Computed values

At the DFT (r2SCAN) level, Al₂Pd (Fm3̄m) shows a second-order elastic constant C44 of 43.07 GPa, a νH of 0.357, a polycrystalline longitudinal sound velocity of 5.772 km s⁻¹, a transverse wave speed cT in a polycrystalline solid of 2.724 km s⁻¹ and a Debye temperature from elastic constants of 354.0 K.